[r²SCAN] RhSr₂Se₃F [Pc]: unit-cell volume = 1654 Å³, number of formula units Z = 10
[r²SCAN] sodium nickel gallium oxide NaNi₃GaO₅ [P2₁/m]: unit-cell volume = 191.0 Å³, number of formula units Z = 2, volume per atom = 9.550 Å³
[optB88-vdW] potassium lithium tin chloride KLiSn₄Cl₁₀ [I422]: unit-cell volume = 862.6 Å³, number of formula units Z = 2, volume per atom = 26.96 Å³
[r²SCAN] copper zinc telluride CuZnTe₂ [P3m1]: unit-cell volume = 106.6 Å³, number of atoms in the cell = 4
[MACE-MPA-0 (machine-learned potential)] Mo5Pt4Mn [P4/mmm]: unit-cell volume (10 atoms) = 148.8 Å³
[MACE-MPA-0 (machine-learned potential)] AcOBr [P4/nmm]: unit-cell volume (6 atoms) = 139.5 Å³
[r²SCAN+rVV10] rubidium bismuth titanium sulfide Rb₂Bi₂TiS₆ [P-31m]: unit-cell volume (11 atoms) = 302.7 Å³
[vdW-DF-C09] intermetallic BaSn [P6₃/mmc]: unit-cell volume = 166.3 Å³, number of atoms in the cell = 4
[GGA-PBEsol] Ga4Al2N3P3 [P3m1]: unit-cell volume (Z = 1) = 181.6 Å³
[EAM (force field)] intermetallic Co₄AgPd₃ [R-3m]: unit-cell volume (hexagonal axes, 24 atoms) = 323.0 Å³
[LDA] rock-salt ZrN [Fm-3m]: unit-cell volume = 91.84 Å³, number of formula units Z = 4, volume per atom = 11.48 Å³
[SevenNet-0+D3(BJ) (machine-learned potential)] MgBaB₂O₅ [C2]: unit-cell volume (18 atoms) = 237.8 Å³, volume per atom = 13.21 Å³
[SevenNet-0 (machine-learned potential)] Sn₂GeSi₅ [Cm]: unit-cell volume = 382.4 Å³, number of formula units Z = 2
[HSE06] ZnCd₃STeSe₂ [Amm2]: unit-cell volume = 448.8 Å³, number of formula units Z = 2
[HSE06] CuCs₂BrCl₆ [I4/mmm]: unit-cell volume = 652.3 Å³, number of atoms in the cell = 20
[HSE06] La4Ru4SnGeSi2 [I4mm]: unit-cell volume = 541.1 Å³, number of formula units Z = 2
[r²SCAN] MnAl [Pm-3m]: unit-cell volume = 28.00 Å³, number of atoms in the cell = 2, volume per atom = 14.00 Å³
[PET-OMat-S (machine-learned potential)] Al4PAs3 [Pmm2]: unit-cell volume = 182.7 Å³, number of formula units Z = 1, volume per atom = 22.84 Å³
[PET-OMat-S+D3(BJ) (machine-learned potential)] GeSiO₄ [C2]: unit-cell volume = 364.8 Å³, number of formula units Z = 4, volume per atom = 15.20 Å³
[r²SCAN] TiTaNbMo3 [Cmm2]: unit-cell volume (12 atoms) = 196.8 Å³
[GGA-PBEsol] intermetallic Sr₂PdPt₅Al₄ [Cmmm]: unit-cell volume (24 atoms) = 431.7 Å³, volume per atom = 17.99 Å³
[r²SCAN] barium strontium titanium oxide Ba₂SrTi₃O₉ [P4/mmm]: unit-cell volume = 187.1 Å³, number of formula units Z = 1
[r²SCAN] Ti₃SiC₂ MAX phase: unit-cell volume = 144.1 Å³, number of formula units Z = 2
[PET-OMat-S (machine-learned potential)] Cd₂MgSTe₂ [Immm]: unit-cell volume = 307.6 Å³, number of atoms in the cell = 12, volume per atom = 25.63 Å³